WI3 (space group P6_3/mcm), element: W by PBEsol+U+V (U and V by linear response) -> maximum local magnetic moment (PBEsol+U+V) 2.12 μ_B
CoFe2Se4 (space group Pban), element: Fe by PBEsol+U+V (U and V by linear response) -> maximum local magnetic moment (PBEsol+U+V) 3.53 μ_B
Li2SrOs2O7 (space group I4/mmm), element: Os by PBEsol+U+V (U and V by linear response) -> maximum local magnetic moment (PBEsol+U+V) 1.14 μ_B
Cu2(CO3)Br2 (space group C2), element: Cu by PBEsol+U+V (U and V by linear response) -> maximum local magnetic moment (PBEsol+U+V) 0.62 μ_B